Crystal, Space group, Case, measured, Theory, Result
monoclinic Sc₂ZrS₅, C2/m, -, -, "a learned potential, quasi-harmonic to first order, at constant pressure, without any electrons' part, on a structure that the potential relaxed and DFT didn't", heat capacity at constant pressure at 300 K by a learned potential 180.0 J/(mol K)
tetragonal Y₂ScIn₃, P4/mmm, -, -, r²SCAN, energy above hull 31 meV/atom; cohesive energy 3.81 eV/atom; states at Fermi level 0.53 per eV per atom; unenhanced Sommerfeld coefficient 7.50 mJ/(mol K²); density 6.26 g/cm³
tetragonal Rh₂FeAl, P4/mmm, -, -, r²SCAN, energy above hull 6 meV/atom; cohesive energy 5.50 eV/atom; states at Fermi level 0.27 per eV per atom; unenhanced Sommerfeld coefficient 2.52 mJ/(mol K²); density 9.06 g/cm³
tetragonal Fe₆AlSnC₂, P4/mmm, ordered P4/mmm structure with 33% unlike-atom pairs, -, PBEsol+DMFT, electronic heat capacity coefficient γ 113.8 mJ/(mol K²)
BaCr2Te4, Pnma, -, -, "PET-OMat, harmonic, on a structure that the potential relaxed and DFT didn't", ratio of the lowest phonon gap's upper edge to its lower (1 if there is no gap) by a learned potential 1.33; zero-point energy by a learned potential 22.0 meV per atom; vibrational entropy at 298 K by a learned potential 293.3 J/(mol K)
K2TiRuO6, Amm2, -, -, PBEsol+DMFT, electronic heat capacity coefficient γ 6.58 mJ/(mol K²)
hexagonal Sc₂Co₃Pd, P6₃/mmc, -, -, r²SCAN, energy above hull 32 meV/atom; cohesive energy 4.80 eV/atom; states at Fermi level 0.42 per eV per atom; unenhanced Sommerfeld coefficient 5.94 mJ/(mol K²); density 7.03 g/cm³
monoclinic Ac₂HgIO₈, C2/m, -, -, r²SCAN, energy above hull 56 meV/atom; cohesive energy 4.38 eV/atom; states at Fermi level 0.34 per eV per atom; unenhanced Sommerfeld coefficient 9.6 mJ/(mol K²); density 7.66 g/cm³; formation energy with spin-orbit coupling -1.745 eV/atom
Nb2AlC MAX phase, P63/mmc, -, "band gap 0 eV (MAX phase, a metal, no gap), Sommerfeld coefficient 6 mJ/(mol K²) (MAX phase, low-temperature heat capacity)", "PBEsol+DMFT at 600 K with a fixed double counting, paramagnetic", "paramagnet's gap by DMFT 0.0 eV; mass enhancement by DMFT 1.10; electronic heat capacity coefficient γ by DMFT, per formula unit 4.4 mJ/(mol K²); largest instantaneous local moment along one axis by DMFT 1.70 μB; paramagnet's largest lasting local moment along one axis by DMFT 0.10 μB"
orthorhombic YCoGe, Pnma, -, -, r²SCAN, specific heat at 300 K 0.332 J/(g K); electrons part of heat capacity 0.9 J/(mol K)
monoclinic Ba₆SbSe₂I₃, C2/m, -, -, r2SCAN+rVV10, energy above hull 0.0 meV/atom; cohesive energy 4.07 eV/atom; states at Fermi level 0.37 per eV per atom; unenhanced Sommerfeld coefficient 10.6 mJ/(mol K²); density 5.07 g/cm³; formation energy with spin-orbit coupling -1.903 eV/atom
monoclinic AgCuSb₂Se₄, C2, -, -, r2SCAN+rVV10, isochoric heat capacity (50 K) 98.4 J/(mol K); isochoric heat capacity (100 K) 157.6 J/(mol K); isochoric heat capacity (200 K) 187.2 J/(mol K); isochoric heat capacity (298 K) 193.6 J/(mol K); isochoric heat capacity (600 K) 198.4 J/(mol K); isochoric heat capacity (1000 K) 199.2 J/(mol K)